DFT results

Within r²SCAN, Au2 Sn2 Sr1 (I4/mmm, no. 139) is found to have a cell volume V of 253.7 Å³ and a number of atoms in the cell of 10.